Computed values

PdBaSi (space group No. 198) by DFT (r2SCAN) -> net magnetic moment per formula unit 0.00 μB
PbTm2S4 (space group Pnma) by hybrid DFT (HSE06) (remark: 4f moments left out) -> magnetic moment per formula unit 0.00 μB